PBE0 run on KAsSe2 (Cc, No. 9) finished: volume of the conventional unit cell (32 atoms) = 1071 Å³